Ba3ZnN2O (space group #123)
functional: r2SCAN
volume of the conventional unit cell (Z = 1): 154.7 Å³
volume per atom: 22.10 Å³

HfRhPb (space group Pnma)
functional: PBEsol
volume of the conventional unit cell: 236.2 Å³
number of atoms in the cell: 12

SrMg2Ag (space group Cmcm)
functional: r2SCAN
volume of the conventional unit cell: 432.3 Å³
number of atoms in the cell: 16
volume per atom: 27.02 Å³

BaPtZn (space group #129)
functional: r2SCAN
volume of the conventional unit cell (Z = 2): 151.1 Å³
volume per atom: 25.19 Å³

LaPd4In3 (space group R-3m)
functional: r2SCAN
volume of the conventional unit cell (hexagonal axes, 24 atoms): 484.1 Å³
volume per atom: 20.17 Å³

Ti6PtPd (space group #200)
functional: SCAN+rVV10
volume of the conventional unit cell: 125.2 Å³
number of atoms in the cell: 8
volume per atom: 15.65 Å³

Zn(OH)2·H2O (space group #7)
functional: r2SCAN+rVV10
volume of the conventional unit cell (Z = 2): 122.2 Å³

HfZrPtS6 (space group P3m1)
functional: rVV10
volume of the conventional unit cell (Z = 1): 195.2 Å³
volume per atom: 21.69 Å³

Pb4SnSe3Te2 (space group #160)
functional: r2SCAN
volume of the conventional unit cell (hexagonal axes, 30 atoms): 932.6 Å³

Sr2Mn2Si2C (space group #12)
functional: r2SCAN
volume of the conventional unit cell: 269.2 Å³
number of atoms in the cell: 14

B20 RuGe (space group P213)
functional: PBEsol
volume of the conventional unit cell (Z = 4): 112.5 Å³

In2Au4BiSb (space group Amm2)
functional: r2SCAN
volume of the conventional unit cell: 717.6 Å³
number of atoms in the cell: 32

InSbTe3 (space group #160)
functional: r2SCAN
volume of the conventional unit cell (hexagonal axes): 550.8 Å³
number of atoms in the cell: 15
volume per atom: 36.72 Å³

SrCuV2O7 (space group Pnma)
functional: r2SCAN
volume of the conventional unit cell (44 atoms): 583.4 Å³

V5Ge3 (space group #193)
functional: r2SCAN
volume of the conventional unit cell: 229.1 Å³
number of formula units Z: 2

Ba2CaMgN8 (space group #5)
functional: PET-OMat-S (machine-learned potential)
volume of the conventional unit cell (24 atoms): 397.8 Å³
volume per atom: 16.57 Å³

NaAg3Hf2O6 (space group #182)
functional: r2SCAN
volume of the conventional unit cell: 350.2 Å³
number of atoms in the cell: 24

YbB6 (space group Pm-3m)
functional: PBEsol
volume of the conventional unit cell (7 atoms): 68.81 Å³
volume per atom: 9.830 Å³

HgSbTe2 (space group #38)
functional: PET-MAD-S 1.6 (machine-learned potential)
volume of the conventional unit cell (Z = 2): 242.0 Å³

half-Heusler MgCuSn
functional: TPSS
volume of the conventional unit cell (Z = 4): 237.5 Å³

AcNpN2F (space group P4/nmm)
functional: r2SCAN
volume of the conventional unit cell (10 atoms): 161.8 Å³
volume per atom: 16.18 Å³

Hf2Ru3N5 (space group #139)
functional: r2SCAN
volume of the conventional unit cell: 211.6 Å³
number of formula units Z: 2

GaSe (space group #194)
functional: PBE
volume of the conventional unit cell (Z = 2): 85.68 Å³

AuPb (space group P21/m)
functional: PET-OMat-S (machine-learned potential)
volume of the conventional unit cell: 100.2 Å³
number of atoms in the cell: 4